Simulation summary

Crystal & Space group & Functional & Total magnetic moment per formula unit [μB] \\
\hline
KVP2S7 & C2 & DFT-PBE & 0.00 \\
FeMoO4 & I41/a & DFT-r2SCAN & 0.00 \\
BeAl2SiN4 & I-4 & DFT-r2SCAN & 0.00 \\
ThInPo & P-3m1 & DFT-r2SCAN & 0.00 \\